According to r2SCAN meta-GGA, BaHgO2 (space group P63/mmc) has a unit cell volume (8 atoms) of 184.6 Å³.
According to PET-OMAD-S (machine-learned potential), Fe₂Si₅ (space group P4/mmm, No. 123) has a cell volume of 180.1 Å³ and a number of formula units Z of 2.
According to DFT (PBEsol), nickel has a conventional cell volume (4 atoms) of 41.49 Å³ and a volume per atom of 10.37 Å³.
According to r2SCAN meta-GGA, ErAuSn (space group P63mc) has a volume of the conventional unit cell of 138.1 Å³ and a number of formula units Z of 2.
According to r2SCAN+rVV10, YbIF (space group P6̄2m, No. 189) has a unit-cell volume of 293.3 Å³, a number of formula units Z of 3 and a volume per atom of 32.59 Å³.
According to DFT (PBEsol), Li₂HgSnS₂Se₂ (space group Fmm2, No. 42) has a conventional cell volume of 765.2 Å³ and a number of formula units Z of 4.
At the DFT (PBE) level, Hf₉WCr₃P (space group P6₃/mmc, No. 194) shows a unit cell volume of 528.6 Å³ and a number of formula units Z of 2.
At the BEEF-vdW level, TaZnAl₂ (space group P4/mmm, No. 123) shows a cell volume V of 62.66 Å³ and a number of formula units Z of 1.
At the r2SCAN meta-GGA level, Pd₉Pt₂Bi (space group P4/mmm, No. 123) shows a volume of the unit cell of 188.5 Å³, a number of formula units Z of 1 and a volume per atom of 15.71 Å³.
At the HSE06 hybrid DFT level, BaAg₂PbS₃ (space group P2₁/m, No. 11) shows a cell volume of 351.7 Å³ and a number of atoms in the cell of 14.
At the revTPSS level, BaRuRhGe₂ (space group I4̄m2, No. 119) shows a unit cell volume of 203.5 Å³ and a number of formula units Z of 2.
According to PBEsol+D3(BJ), Zn₄TeSe₂S (space group P4̄2m, No. 111) has a cell volume V (8 atoms) of 177.0 Å³.
At the DFT (PBE) level, cubic cesium metaniobate shows a unit-cell volume of 71.18 Å³ and a number of atoms in the cell of 5.
According to PET-OMAD-S (machine-learned potential), MgCu₆Zn (space group P4/mmm, No. 123) has a unit-cell volume of 98.05 Å³ and a number of formula units Z of 1.
At the r2SCAN+rVV10 level, ZrHf₄Co (space group P4/mmm, No. 123) shows a conventional cell volume (Z = 1) of 119.0 Å³ and a volume per atom of 19.83 Å³.
According to r2SCAN meta-GGA, Ge₃Te₄ (space group Pnma, No. 62) has a unit cell volume (28 atoms) of 888.4 Å³ and a volume per atom of 31.73 Å³.
At the r2SCAN+rVV10 level, TlBaUSe₄ (space group I4mm, No. 107) shows a cell volume V (14 atoms) of 471.9 Å³.
At the r2SCAN+rVV10 level, Sc₃AlN (space group Pm3̄m, No. 221) shows a unit cell volume of 84.90 Å³ and a number of formula units Z of 1.
At the r2SCAN meta-GGA level, CoRh₇ (space group Fm3̄m, No. 225) (remark: not the ground state) shows a volume of the unit cell (32 atoms) of 432.2 Å³ and a volume per atom of 13.51 Å³.
At the optB88-vdW level, Ti₂SSeTe₂ (space group Pm, No. 6) shows a unit cell volume of 149.0 Å³ and a number of atoms in the cell of 6.
At the PET-OMAD-S (machine-learned potential) level, molybdenum(III) chloride (space group Pm3̄m, No. 221) shows a unit-cell volume of 105.1 Å³ and a number of atoms in the cell of 4.
According to DFT (PBEsol), Ti5MnRh4 (space group P4/mmm) has a volume of the conventional unit cell of 140.6 Å³ and a number of formula units Z of 1.
At the HSE06 hybrid DFT level, Cs2ZnSe2 (space group Ibam) shows a unit cell volume (Z = 4) of 730.0 Å³.
At the SevenNet-0 (machine-learned potential) level, La₂S₂Te (space group P3̄m1, No. 164) shows a cell volume of 152.5 Å³ and a number of formula units Z of 1.